DFT results

With r2SCAN, we obtain for Ni₉Se₂S₄ (P321) a unit cell volume of 205.7 Å³, a number of atoms in the cell of 15 and a volume per atom of 13.71 Å³. With MACE-MPA-0 (machine-learned potential), we obtain for Au6Cu7 (R-3m) a unit cell volume (hexagonal axes, 39 atoms) of 577.5 Å³ and a volume per atom of 14.81 Å³.